Computed values

- Sc₃Ni₆Ge₂ in Im3̄m, (110) facet: the study of adsorption in HSE06+D4 (starting from r2SCAN's structures) (remark: on one of two sides that nearly tie) HSE06-D4 adsorption energy of CH₃ -0.54 eV, hydrogen adsorption energy minus CH₃ adsorption energy from HSE06 with the D4 dispersion correction -0.99 eV